Simulation summary

r2SCAN+rVV10 predicts that TlSbO3 (P-31c, trigonal) has a stiffness matrix element C11 of 154 GPa, a stiffness matrix element C12 of 72.1 GPa, a stiffness matrix element C13 of 17.9 GPa, a stiffness matrix element C33 of 26.4 GPa, a stiffness matrix element C44 of 17.9 GPa and a stiffness matrix element C15 of 5.1 GPa.
r2SCAN predicts that SnNb4Ti (Cmmm, orthorhombic) has a stiffness matrix element C44 of 43.9 GPa, a stiffness matrix element C55 of 73.4 GPa and a stiffness matrix element C66 of 66.7 GPa.
r2SCAN+rVV10 gives CaIn3Bi4 (C2/m) a stiffness matrix element C46 of 1.3 GPa.
r2SCAN gives Cu3BiSe3 (R-3, rhombohedral) a stiffness matrix element C11 of 75.0 GPa, a stiffness matrix element C12 of 30.6 GPa, a stiffness matrix element C13 of 23.8 GPa, a stiffness matrix element C33 of 71.7 GPa, a stiffness matrix element C44 of 3.3 GPa and a stiffness matrix element C14 of 3.0 GPa.
r2SCAN predicts that Ba6Rh5O15 (R32) has a stiffness matrix element C11 of 138 GPa, a stiffness matrix element C12 of 56.7 GPa, a stiffness matrix element C13 of 60.0 GPa, a stiffness matrix element C33 of 231 GPa, a stiffness matrix element C44 of 39.9 GPa and a stiffness matrix element C14 of -1.9 GPa.
r2SCAN gives Sc2Ba3Ge4O14 (C2, monoclinic) a stiffness matrix element C46 of -2.9 GPa.
r2SCAN predicts that Y6PSe2S3 (C2/m, monoclinic) has a stiffness matrix element C11 of 150 GPa, a stiffness matrix element C12 of 49.4 GPa, a stiffness matrix element C13 of 67.5 GPa, a stiffness matrix element C22 of 148 GPa, a stiffness matrix element C23 of 68.9 GPa and a stiffness matrix element C33 of 137 GPa.
r2SCAN+U gives MgNiSiO4 (Pnma) a stiffness matrix element C44 of 80.3 GPa, a stiffness matrix element C55 of 83.6 GPa and a stiffness matrix element C66 of 66.4 GPa.
r2SCAN predicts that Au3Ca5 (I4/mcm, tetragonal) has a stiffness matrix element C11 of 65.0 GPa, a stiffness matrix element C12 of 31.0 GPa, a stiffness matrix element C13 of 33.8 GPa, a stiffness matrix element C33 of 48.9 GPa, a stiffness matrix element C44 of 17.2 GPa and a stiffness matrix element C66 of 19.4 GPa.
r2SCAN predicts that silver(I) hexafluoroarsenate (R-3, rhombohedral) has a stiffness matrix element C15 of 7.0 GPa.
r2SCAN+rVV10 predicts that Ag5YTe4 (Immm, orthorhombic) (remark: elastically unstable) has a stiffness matrix element C11 of 82.6 GPa, a stiffness matrix element C12 of 51.1 GPa, a stiffness matrix element C13 of 35.8 GPa, a stiffness matrix element C22 of 88.8 GPa, a stiffness matrix element C23 of 36.5 GPa and a stiffness matrix element C33 of 70.5 GPa.
r2SCAN gives calcium carbonate (P321, trigonal) a stiffness matrix element C11 of 152 GPa, a stiffness matrix element C12 of 66.8 GPa, a stiffness matrix element C13 of 58.8 GPa, a stiffness matrix element C33 of 96.7 GPa, a stiffness matrix element C44 of 24.2 GPa and a stiffness matrix element C14 of 18.2 GPa.
r2SCAN gives In4ZnSc5 (P4/mmm, tetragonal) a stiffness matrix element C11 of 94.0 GPa, a stiffness matrix element C12 of 58.3 GPa, a stiffness matrix element C13 of 68.6 GPa, a stiffness matrix element C33 of 83.5 GPa, a stiffness matrix element C44 of 65.6 GPa and a stiffness matrix element C66 of 60.8 GPa.
r2SCAN+U gives AlIn2FeO6 (R3, rhombohedral) a stiffness matrix element C11 of 360 GPa, a stiffness matrix element C12 of 164 GPa, a stiffness matrix element C13 of 109 GPa, a stiffness matrix element C33 of 255 GPa, a stiffness matrix element C44 of 83.4 GPa and a stiffness matrix element C14 of 14.6 GPa.
r2SCAN predicts that ZnAgPtLa2 (P21/m, monoclinic) has a stiffness matrix element C46 of -0.7 GPa.
r2SCAN+U+rVV10 gives Ni(HSeO3)2·4H2O (C2/c, monoclinic) (remark: elastically unstable) a stiffness matrix element C46 of 5.4 GPa.